Simulation summary

| crystal | symmetry | case | method | remark | result |
|---|---|---|---|---|---|
| ZnSn2Pb2Te5 | P3m1 | - | PBEsol | - | bulk modulus 40 GPa |
| GaIr2YCa | Imm2 | - | r2SCAN | - | volume 20.2 Å³/atom |
| Zn4HgCdSe6 | P3m1 | - | PET-OMAD-S+D3(BJ) (machine-learned potential) | - | elastic constant C44 17.91 GPa; Poisson's ratio (Hill average) 0.347; longitudinal speed of sound in a polycrystal 3.828 km/s; transverse speed of sound in a polycrystal 1.852 km/s; elastic Debye temperature 216.3 K |
| CuAu-ordered GaAs0.5P0.5 | - | P vacancy defect (VP), optimal growth conditions for forming the defect | r2SCAN with HSE06 band edges | further charges may be stable | formation energy with Fermi level in mid gap 2.83 eV |